DFT results

Task: estimate the HSE06 result for the La2 O9 Ti3 (31-1) surface (C2/m, No. 12) (outermost layer Ti3O6, subsurface La2O3, from the bulk band edges).
Answer: surface ionization energy 7.25 eV

Q: What does r²SCAN give for H1 La1 Te1 (P-6m2, No. 187)?
A: The mean electron effective mass is 0.36 electron masses.

Task: estimate the r²SCAN+rVV10 with HSE06 band edges result for a Sb-site vacancy in Ca5 Ga2 Sb6 (Pbam, No. 55) (Wyckoff site 4h, x = 0.02, y = 0.4, z = 0.5) (remark: further charges may be stable).
Answer: transition level above valence band (+1/-1) 0.09 eV and transition level below conduction band (+1/-1) 0.28 eV

Task: estimate the vdW-DF2 result for As2 Au1 Cd1 La1 (P3m1, No. 156).
Answer: formation energy -0.69 eV per atom

Task: estimate the r²SCAN result for Nb1 O2 (Pa-3, No. 205) (remark: without LO-TO splitting).
Answer: highest zone-center phonon frequency 544 cm⁻¹

Q: What does r²SCAN give for Mg1 Pd7 Se2 (I4/mmm, No. 139)?
A: The reflectance (450 nm) is 52 %, the reflectance (550 nm) is 61 %, the reflectance (633 nm) is 61 % and the reflectance (650 nm) is 61 %.

Task: estimate the r²SCAN+U result for Cd1 Mn7 O12 (Im-3, No. 204) (remark: metallic, and in good metals electrons carry most of the heat).
Answer: bulk over shear modulus 2.73, longitudinal sound speed 7.31 km/s, transverse sound speed 3.63 km/s, mean sound speed 4.07 km/s, Debye temperature 561 K and minimum lattice thermal conductivity 1.7 W/(m K)

Q: What does r²SCAN with spin–orbit coupling give for PtC10N2H8Cl2F2 (P-1, No. 2)?
A: The valence spin splitting is 0.00 meV, the valence spin splitting coefficient α is 0.00 eV Å, the conduction spin splitting is 0.00 meV and the conduction spin splitting coefficient α is 0.00 eV Å.

Task: estimate the r²SCAN+rVV10 result for a neutral Cd-site vacancy in ordered Mg0.2Cd0.8S (R3m, No. 160) (lattice site 3a (0 0 0.8), μ_Cd at the Cd-rich limit).
Answer: change of net moment 0.0 μB

Task: estimate the PBEsol result for Ag1 Na2 Nb1 O4 (I-42m, No. 121).
Answer: formation energy -1.84 eV per atom

Task: estimate the r²SCAN+rVV10 result for bct In(110) deposited on monoclinic NiWO4(010).
Answer: shortest distance across 2.34 Å and interface dipole -0.516 eV

Task: estimate the HSE06 result for Ba3 Ca1 O9 Re2 (P-3m1, No. 164).
Answer: calculated least direct gap 1.06 eV

Q: What does r²SCAN give for Y2TeO6 (P212121) (at 300 K)?
A: The lattice thermal conductivity within one 100 nm grain (a) is 3.0 W/(m K), the lattice thermal conductivity within one 100 nm grain (b) is 2.8 W/(m K) and the lattice thermal conductivity within one 100 nm grain (c) is 2.8 W/(m K).

Task: estimate the r²SCAN with spin–orbit coupling result for holes in alpha-Si3N4 (P31c).
Answer: Seebeck coefficient at 300 K (doping 1e+18 per cm³) 669 μV/K, Seebeck coefficient at 300 K (doping 1e+19 per cm³) 471 μV/K, Seebeck coefficient at 300 K (doping 1e+20 per cm³) 271 μV/K and Seebeck coefficient at 300 K (doping 1e+21 per cm³) 63 μV/K

Task: estimate the Hartree-Fock result for Hg7 Mn1 S8 (P-4m2, No. 115) (two widely spaced dopants).
Answer: net spin moment of the cell 10 μB and largest spin moment on one atom 4.706 μB

Q: What does r²SCAN give for YbMnIrGe2 (I-4m2)?
A: The states at the Fermi level is 0.86 per eV per atom.

Q: What does PBEsol give for Al6 Pt5 (Immm, No. 71) (in the Ni5Al6 lattice) (remark: doubtful: the average over energy may be far from the value at the Fermi level itself, and can even change the other way)?
A: The density of states within about 0.4 eV of the Fermi level is 0.299 states/eV per atom.

Task: estimate the r²SCAN+rVV10 result for Pt1 Rb2 Sb2 (Cmcm, No. 63).
Answer: electron density of states mass 1.9 m_e, effective density of conduction states at 300 K 6.4e+19 per cm³, distance to the next conduction band 0.00 eV, hole mass 2.5 m_e, hole density of states mass 9.6 m_e and effective density of valence states at 300 K 7.5e+20 per cm³

Q: What does r²SCAN give for Fe1 Ru1 Ti6 (I4/mmm, No. 139)?
A: The bulk modulus is 139 GPa.

Q: What does r²SCAN give for Hf1 Ni2 Si3 (I4/mmm, No. 139)?
A: The states at Fermi level with spin-orbit coupling is 0.30 per eV per atom and the cohesive energy with spin-orbit coupling is 5.51 eV/atom.

Task: estimate the r²SCAN+rVV10 result for Ga3 N20 O56 Re1 (P1, No. 1) (remark: the magnetic order is undecided).
Answer: largest atomic moment 0.49 μB and magnetisation 0.02 T

Q: What does HSE06 give for the B2 La1 Li1 O6 Rb2 (10-2) surface (P2_1/c, No. 14) (outermost layer Li, subsurface O, from the bulk band edges)?
A: The surface electron affinity is -0.21 eV.

Task: estimate the r²SCAN+SOC result for In substituting for Si in Sc3 Si2 Zn4 (P31m, No. 157) (on 1 of 6 sublattice sites).
Answer: density of states within about 0.4 eV of the Fermi level 0.313 states/eV per atom

Q: What does r²SCAN give for Hf1 Nb2 Ti4 (R-3m, No. 166)?
A: The states at Fermi level with spin-orbit coupling is 1.13 per eV per atom and the cohesive energy with spin-orbit coupling is 5.26 eV/atom.